{"formula": "K2Ca2BiAs", "sg": "P4mm", "xc": "LDA", "cell volume V [Å³]": 206.8, "number of formula units Z": 1}
{"formula": "diamond cubic Si", "sg": "Fd-3m", "xc": "AM05", "unit-cell volume [Å³]": 160.5, "number of atoms in the cell": 8}
{"formula": "Cd2TeI2", "sg": "#119", "xc": "r²SCAN+rVV10", "unit cell volume (Z = 2) [Å³]": 386.1, "volume per atom [Å³]": 38.61}
{"formula": "Fe7Si4", "sg": "#187", "xc": "r2SCAN", "remark": "doubtful", "cell volume [Å³]": 132.6, "number of atoms in the cell": 11}
{"formula": "Sr6Nb4O15", "sg": "#2", "xc": "r2SCAN", "unit cell volume [Å³]": 691.0, "number of atoms in the cell": 50}
{"formula": "Ti7TaC4", "sg": "#160", "xc": "HSE06", "cell volume (hexagonal axes) [Å³]": 477.3, "number of atoms in the cell": 36, "volume per atom [Å³]": 13.26}
{"formula": "ZrMoWO8", "sg": "Cm", "xc": "PBEsol", "remark": "doubtful", "cell volume V [Å³]": 366.0, "number of atoms in the cell": 22}
{"formula": "TaNbPdAu", "sg": "#99", "xc": "r2SCAN", "unit cell volume [Å³]": 68.12, "number of formula units Z": 1}
{"formula": "LaNi4Zn", "sg": "#65", "xc": "LDA", "cell volume V [Å³]": 164.9, "number of formula units Z": 2}
{"formula": "MAX-phase Ti2AlN", "xc": "r2SCAN", "unit cell volume (8 atoms) [Å³]": 105.0}
{"formula": "Ti2MoGa2", "sg": "#12", "xc": "AM05", "conventional cell volume [Å³]": 152.5, "number of atoms in the cell": 10, "volume per atom [Å³]": 15.25}
{"formula": "EuCu2Si2", "sg": "I4/mmm", "xc": "PBEsol", "conventional cell volume [Å³]": 159.1, "number of atoms in the cell": 10}
{"formula": "TaGe2", "sg": "#180", "xc": "PET-MAD-S 1.6 (machine-learned potential)", "unit-cell volume [Å³]": 143.3, "number of formula units Z": 3}
{"formula": "CdGaF5·7H2O", "sg": "P-1", "xc": "r²SCAN+rVV10", "cell volume V (Z = 2) [Å³]": 491.7}
{"formula": "BSe", "sg": "P-3m1", "xc": "LDA", "unit cell volume (Z = 2) [Å³]": 63.17}
{"formula": "RbFe2AuBr8", "sg": "#2", "xc": "r²SCAN+U+rVV10", "unit cell volume (12 atoms) [Å³]": 380.5, "volume per atom [Å³]": 31.71}
{"formula": "LuYRuPt", "sg": "F-43m", "xc": "r2SCAN", "unit-cell volume [Å³]": 312.3, "number of atoms in the cell": 16, "volume per atom [Å³]": 19.52}
{"formula": "TiNbMoAl", "sg": "#216", "xc": "PBEsol", "unit-cell volume (16 atoms) [Å³]": 256.0, "volume per atom [Å³]": 16.00}
{"formula": "Cr2MoVN4", "sg": "#156", "xc": "PBEsol", "unit cell volume [Å³]": 68.16, "number of formula units Z": 1}
{"formula": "Sn2SbTe4", "sg": "#12", "xc": "r²SCAN+rVV10", "unit cell volume (Z = 2) [Å³]": 466.6}
{"formula": "SnGaGe2", "sg": "Pmm2", "xc": "PBEsol", "volume of the unit cell (Z = 1) [Å³]": 81.57, "volume per atom [Å³]": 20.39}
{"formula": "Zr4C3N", "sg": "#221", "xc": "MACE-MPA-0 (machine-learned potential)", "cell volume (Z = 1) [Å³]": 103.0}
{"formula": "CsCl-type HfRh", "xc": "AM05", "unit-cell volume [Å³]": 33.58, "number of atoms in the cell": 2}
{"formula": "Li3NpO4", "sg": "Fmmm", "xc": "PBEsol", "volume of the conventional unit cell [Å³]": 659.8, "number of atoms in the cell": 64}
{"formula": "YNi2Cu", "sg": "R-3m", "xc": "r2SCAN", "volume of the unit cell (hexagonal axes, Z = 3) [Å³]": 191.2}
{"formula": "SrCrBi", "sg": "P4/nmm", "xc": "r2SCAN", "conventional cell volume (Z = 2) [Å³]": 176.1}
{"formula": "alpha-Li5AlO4", "xc": "r2SCAN", "unit cell volume [Å³]": 732.8, "number of formula units Z": 8}
{"formula": "NbTi2C2", "sg": "#166", "xc": "PBEsol", "unit cell volume (hexagonal axes) [Å³]": 182.2, "number of formula units Z": 3}
{"formula": "Hf3Si3N8", "sg": "#146", "xc": "SevenNet-0 (machine-learned potential)", "unit cell volume (hexagonal axes, Z = 3) [Å³]": 502.9}
{"formula": "LiPd2Zn", "sg": "#225", "xc": "LDA", "unit cell volume (Z = 4) [Å³]": 202.5, "volume per atom [Å³]": 12.66}
{"formula": "KRbCd2Ru2Cl12", "sg": "C2", "xc": "r2SCAN", "cell volume [Å³]": 1042, "number of atoms in the cell": 36, "volume per atom [Å³]": 28.94}
{"formula": "Ti2TaMoNi2", "sg": "#99", "xc": "BLYP", "volume of the conventional unit cell [Å³]": 92.04, "number of atoms in the cell": 6, "volume per atom [Å³]": 15.34}